Computed values

At the r²SCAN level, tetragonal Hf2Ir9Sc in P4/mmm, no. 123 shows a real part of the dielectric function at 633 nm of -1.6 and an imaginary part of the dielectric constant at a wavelength of 633 nm of 25. At the r²SCAN level, the (10-1) surface of monoclinic Sc2Se3 in C2/m, no. 12 (outermost layer Sc2Se3, subsurface Sc2Se3, from the bulk band edges) shows a CBM depth below vacuum of 4.52 eV. According to r2SCAN+U, triclinic Cr4F11O in P1, no. 1 has a fully spin-polarised energy range at the top of the valence band of 2.05 eV and an opposite-spin CBM relative to the overall CBM of 2.26 eV. At the r²SCAN level, the (0001) surface of layered LiNbO2 (outermost layer half a plane of Li, subsurface O, from the bulk band edges) (remark: The ionisation energy lies outside the usual range, so it may be wrong) shows a CBM depth below vacuum of -0.61 eV.